First-principles data

GdSiTe3 (R-3), 155Gd Mössbauer spectrum by r2SCAN+rVV10 → Gd Mössbauer isomer shift with respect to a source in SmPd₃ 0.48 mm/s, Gd quadrupole coupling constant -1.36 mm/s, EFG tensor eigenvalue Vzz for Gd -3.09 ×10²¹ V/m², electric field gradient asymmetry η at the gadolinium nucleus 0.01
PbCuGd (P6₃mc, #186), Mössbauer signal from 155Gd nuclei by r²SCAN → Gd Mössbauer isomer shift with respect to a source in SmPd₃ 0.50 mm/s, Gd quadrupole coupling constant -1.17 mm/s, EFG tensor eigenvalue Vzz for Gd -2.65 ×10²¹ V/m², electric field gradient asymmetry η at the gadolinium nucleus 0.00